First-principles data

Calculations on Ba2SH2 [P-3m1] (P = 3 GPa) with LDA yield a calculated band gap of 1.7 eV.
With r²SCAN, we obtain for NaEu3S4O16 [Pm] a density of states at the Fermi energy of 0.63 per eV per atom.
Calculations on FeBi2SbO8 [Cmmm] with r²SCAN+U yield an average volume per atom of 13 A^3/atom.
With r²SCAN, we obtain for Zn3LiKO4 [Cm] a min. optical phonon freq. at Γ (imag. as negative) of 102.7 1/cm, an average high-frequency dielectric constant of 3.662 and a direction-averaged n(0) of 1.914.
With r²SCAN, we obtain for InSbO4 [P21/c] an average Bader volume of In of 11.6 Å³, an average Bader volume of Sb of 9.0 Å³ and an average Bader volume of O of 13.2 Å³.
Calculations on Be3Ba3AsP2H3 [R3] with PBEsol (remark: doubtful: two programs disagree under PBEsol) yield an orientationally averaged effective hole mass (harmonic average) of 1.918 m₀.
With r²SCAN, we obtain for Ru2Sc2Si2C [C2/m] an average Bader volume of Sc of 11.1 Å³, an average Bader volume of Ru of 19.4 Å³, an average Bader volume of Si of 16.5 Å³ and an average Bader volume of C of 12.4 Å³.
With r²SCAN, we obtain for CuAu4Si [P4/mmm] a density of states at the Fermi energy of 0.38 per eV per atom.